- monoclinic CuHgGaTe₃ (No. 8): r2SCAN meta-GGA unit-cell volume (12 atoms) 358.2 Å³, volume per atom 29.85 Å³
- tetragonal Zr₂TiO₆ (No. 136): SevenNet-l3i5+D3(BJ) (machine-learned potential) unit cell volume 219.8 Å³, number of atoms in the cell 18, volume per atom 12.21 Å³
- NaCl-type BaS: WC cell volume V (8 atoms) 256.2 Å³
- orthorhombic Ru₄Rh₂CoIrAl₈ (No. 65): vdW-DF-C09 cell volume V (Z = 2) 422.3 Å³
- monoclinic CsAsCl₄ (No. 4): r²SCAN+rVV10 volume of the unit cell (Z = 2) 378.2 Å³
- orthorhombic Nb₆Mo₅Pt (No. 71): r²SCAN+D3(BJ) cell volume V (Z = 2) 393.7 Å³
- monoclinic Sn₂O(SeO₃) (No. 12): r²SCAN+rVV10 unit-cell volume (Z = 4) 471.0 Å³, volume per atom 16.82 Å³
- orthorhombic Sr₂CdSb₂ (No. 36): r2SCAN meta-GGA volume of the unit cell 682.9 Å³, number of atoms in the cell 20
- AuAlTe2 (I-42d): HSE06 hybrid DFT volume of the unit cell (Z = 4) 479.8 Å³
- tetragonal CuFe₂AuTe₄ (No. 121): r2SCAN meta-GGA volume of the conventional unit cell (Z = 2) 428.5 Å³
- orthorhombic InGaPBi (No. 17): DFT (PBEsol) unit cell volume 225.3 Å³, number of formula units Z 2
- orthorhombic CuAuI₂ (No. 66): r²SCAN+rVV10 cell volume V 540.3 Å³, number of atoms in the cell 16
- rhombohedral Co₃Ni₃In₂ (No. 160): PET-OMat-S (machine-learned potential) conventional cell volume (hexagonal axes) 316.4 Å³, number of atoms in the cell 24
- tetragonal YAg₂In (No. 139): HSE06 hybrid DFT cell volume 169.9 Å³, number of formula units Z 2
- tetragonal KCu₂Se₂ (No. 139): r2SCAN meta-GGA unit cell volume (Z = 2) 214.3 Å³
- trigonal CaMg₅As₄ (No. 164): r²SCAN+rVV10 unit cell volume (10 atoms) 220.3 Å³, volume per atom 22.03 Å³
- Hg2O (Pn-3m): AM05 conventional cell volume 134.5 Å³, number of atoms in the cell 6
- K2W(O2)4 (R-3c): r²SCANh unit cell volume (hexagonal axes) 2950 Å³, number of formula units Z 18
- orthorhombic In₂SnSe₄ (No. 62): r²SCAN+rVV10 unit cell volume (28 atoms) 704.5 Å³
- TlSe-type TlInS₂: r²SCAN+rVV10 cell volume V 404.6 Å³, number of atoms in the cell 16
- MgScCu2 (Fm-3m): HSE06 hybrid DFT unit cell volume (Z = 4) 263.5 Å³, volume per atom 16.47 Å³
- hexagonal ordered In₀.₅Ga₀.₅Se₀.₅Te₀.₅ (No. 187): PBE+D3(BJ) volume of the unit cell (8 atoms) 236.6 Å³
- Mg11InSe8S4 (P1): HSEsol unit-cell volume (48 atoms) 1200 Å³
- wurtzite CdSe: PET-OMat-S+D3(BJ) (machine-learned potential) conventional cell volume (Z = 2) 114.9 Å³